| Compound | Symmetry | Case | Method | Wavenumber below which vibrational modes carry 50% of the heat current [cm⁻¹] | Wavenumber below which vibrational modes carry 90% of the heat current [cm⁻¹] |
|---|---|---|---|---|---|
| AgY5Se8 | No. 216 | at T = 600 K | r2SCAN+rVV10 | 25 | 94 |
| inverse perovskite Sr3GeO | No. 62 | at T = 600 K | r2SCAN+rVV10 | 49 | 203 |
| Pd3Cs2Te4 | No. 69 | at T = 300 K | r2SCAN+rVV10 | 28 | 63 |
| Ca3NbN3 | Cmcm | at 300 K | r2SCAN meta-GGA | 70 | 204 |